Computed values

NaI·H2O [Pmma] | r2SCAN+rVV10 | energy above the ground-state hull 2 meV per atom | cohesive energy 3.25 eV per atom | theoretical density 3.05 g/cm3 | ΔE_f with SOC -1.226 eV per atom
Rb2Pu3AsO12 [P1] | r²SCAN | energy above the ground-state hull 96 meV per atom | cohesive energy 5.04 eV per atom | theoretical density 6.23 g/cm3 | ΔE_f with SOC -2.433 eV per atom
N4SSr8 [F-43m] | r2SCAN+rVV10 | energy above the ground-state hull 70 meV per atom | cohesive energy 3.84 eV per atom | theoretical density 3.68 g/cm3
CrF8Sr2 [C2/m] | r2SCAN+U | energy above the ground-state hull 17 meV per atom | theoretical density 3.85 g/cm3